Simulation summary

Compound  Space group  Case  Theory  Remark  Result
RbKBaYSe3I  P21/m  -  HSE  -  calculated band gap 2.87 eV
B5NaO9Pb  P21/c, #14  substitutional nitrogen impurity at the oxygen site, at (0.43, 0.63, 0.73) on a 4e lattice site  DD-RSH-CAM  -  transition level above valence band (0/-1) 2.88 eV; transition level below conduction band (0/-1) 4.97 eV
lanthanum bismuth nitride La3BiN  Pm-3m, #221  -  r2SCAN+rVV10  metallic, and in good metals electrons carry most of the heat  bulk over shear modulus 1.84; longitudinal sound speed 4.07 km/s; transverse sound speed 2.29 km/s; mean sound speed 2.55 km/s; Debye temperature 254 K; minimum lattice thermal conductivity 0.54 W/(m K)
O8RbS2Sc  P-3m1, #164  mobile holes (h⁺)  r2SCAN with spin–orbit coupling  -  highest power factor over relaxation time (300 K) 23 ×10¹⁰ W/(m K² s); highest power factor over relaxation time (600 K) 25 ×10¹⁰ W/(m K² s); highest power factor over relaxation time (900 K) 24 ×10¹⁰ W/(m K² s)